ordered Nb3Al0.5Ga0.5 [Pm-3, no. 200] was studied in SevenNet-0 (machine-learned potential), where its E_form equals -0.19 eV per atom.